First-principles data

We ran r2SCAN meta-GGA on Hf4BN2 (space group Cmcm) and found that its width of the spectral range with hyperbolic behavior is 0.00 eV, its chroma C* is 8, its color coordinate L* is 75, its a* value is 3, its yellowness (b*) is 8 and its minimum plasma frequency over polarization directions is 2.80 eV.

We ran r2SCAN meta-GGA on Hf2Mg3N4 (space group R-3m) and found that its width of the spectral range with hyperbolic behavior is 0.07 eV, its chroma C* is 14, its color coordinate L* is 45, its a* value is 10, its yellowness (b*) is -9 and its minimum plasma frequency over polarization directions is 1.48 eV.